formula & symmetry & theory & result \\
\hline
barium lanthanum uranium oxide Ba₂LaUO₆ & I4/m, No. 87 & r2SCAN+U & volume 17.6 Å3/atom \\
K4Cr2O7 & C2 & HSE06 & magnitude of the largest Cr magnetic moment within atomic spheres 0.75 μ_B \\
titanium niobium aluminum carbide Ti₃NbAl₂C₂ & P3m1, No. 156 & r2SCAN & elastic shear modulus 125 GPa; Young modulus 297 GPa \\
lanthanum palladium germanide LaPdGe₂ & Cmcm, No. 63 & r2SCAN & DOS within ~0.4 eV of E_F 0.390 states/eV per atom \\